With PET-OMat-S (machine-learned potential), we obtain for orthorhombic Na2MgSe2 [Ibam, orthorhombic] a unit cell volume of 523.1 Å³ and a number of atoms in the cell of 20. With AM05, we obtain for trigonal Pt2Ga3 [P-3m1, trigonal] a unit cell volume of 81.98 Å³ and a number of atoms in the cell of 5. Calculations on rhombohedral cesium germanium iodide with r²SCAN yield a unit cell volume (hexagonal axes) of 670.8 Å³ and a number of formula units Z of 3. Calculations on RhIr8 [I4/mmm] with MACE-MPA-0 (machine-learned potential) yield a unit cell volume (Z = 2) of 257.7 Å³.